| formula | space group | system | method | BE relative to E_F [eV] | chemical shift of the core level [eV] | initial-state contribution to the binding energy shift [eV] | final-state contribution to the core-level shift [eV] |
|---|---|---|---|---|---|---|---|
| tetragonal ordered Hf0.5Ti0.5N | P4/mmm, No. 123 | XPS Hf 4f signal, reference: hafnium, in space group 194 | r2SCAN meta-GGA | 14.78 | 0.58 | 0.30 | 0.29 |
| tetragonal V8N | P42/mnm, No. 136 | XPS V 2p signal, reference: vanadium, in space group 229 | r2SCAN meta-GGA | 512.23 | 0.13 | 0.07 | 0.06 |
| tetragonal Al2FeMn | P4/mmm, No. 123 | XPS Mn 2p signal, reference: ferromagnetic MnP, in space group 62 | r2SCAN meta-GGA | 638.46 | -0.24 | -0.63 | 0.39 |